We ran DFT-r2SCAN on Ga$_{3}$CuAs$_{2}$Te$_{2}$ (P-4m2) (-0.5% biaxial strain in the (110) plane) and found that its lattice constant a is 4.119 Å, its lattice constant c is 11.71 Å, its density is 5.665 g/cm³, its mean distance to the nearest neighbour is 2.496 Å, its shortest distance from Cu to its first shell of neighbours is 2.533 Å and its longest distance from Cu to its first shell of neighbours is 2.533 Å.